{"formula": "MgCr2Se4", "sg": "Fd-3m", "xc": "r2SCAN shifted to the HSE06 gap", "refractive index n (λ → ∞)": 2.80, "ε_inf": 7.84, "optical constant n at 589 nm": 3.34, "photon energy hν at the 1 per micron onset of direct absorption [eV]": 2.17, "calculated offset of the absorption onset above the band gap [eV]": 0.61, "photon energy hν at the 10 per micron onset of direct absorption [eV]": 2.44}
{"formula": "YBiFe2O6", "sg": "R3", "xc": "r2SCAN+U and HSE06", "remark": "signs depend on the cell's orientation", "piezoelectric coefficient d11 [pC/N]": 3.6, "piezoelectric coefficient d14 [pC/N]": -3.8, "piezoelectric coefficient d15 [pC/N]": 18.4, "piezoelectric coefficient d22 [pC/N]": 2.8, "piezoelectric coefficient d31 [pC/N]": 0.2, "piezoelectric coefficient d33 [pC/N]": 16.2}
{"formula": "Ba2CuO4", "sg": "I4/mmm", "xc": "r2SCAN+D3(BJ)-ATM", "atomic volume [Å3/atom]": 15}
{"formula": "Pb2Cu3O2(NO3)2(SeO3)2", "sg": "Cmc2_1", "xc": "r2SCAN+rVV10", "rms vibrational amplitude of lead along a single axis at T = 0 K [Å]": 0.036, "rms vibrational amplitude of copper along a single axis at T = 0 K [Å]": 0.043, "rms vibrational amplitude of nitrogen along a single axis at T = 0 K [Å]": 0.062, "rms vibrational amplitude of selenium along a single axis at T = 0 K [Å]": 0.039, "rms vibrational amplitude of oxygen along a single axis at T = 0 K [Å]": 0.070}
{"formula": "Eu2BN2Br", "sg": "R-3m", "xc": "r²SCAN", "vibrational free energy F_vib at T = 50 K [meV/atom]": 61, "vibrational free energy F_vib at T = 100 K [meV/atom]": 57, "vibrational free energy F_vib at T = 200 K [meV/atom]": 38, "vibrational free energy F_vib at T = 298 K [meV/atom]": 11, "vibrational free energy F_vib at T = 600 K [meV/atom]": -111, "vibrational free energy F_vib at T = 1000 K [meV/atom]": -327}
{"formula": "SrLa8", "sg": "I4/mmm", "xc": "r²SCAN", "quadrupole asymmetry parameter for strontium": 0.00}
{"formula": "C2/c Ta2O5(100) on R-3m Sr3V2O8(0001)", "xc": "r2SCAN+rVV10 with HSE06 band edges", "valence band step from Sr3V2O8 to Ta2O5 [eV]": -0.31, "conduction band step from Sr3V2O8 to Ta2O5 [eV]": -0.85}
{"formula": "C8H12S4", "sg": "P-1", "case": "under 4.5 GPa", "xc": "mBEEF", "hole effective mass mh* harmonically averaged over directions [m_0]": 2.075}